formula; symmetry; functional; reflectance (450 nm) [%]; reflectance (550 nm) [%]; reflectance (633 nm) [%]; reflectance (650 nm) [%]
HfZr7; No. 71; r²SCAN; 59; 59; 61; 61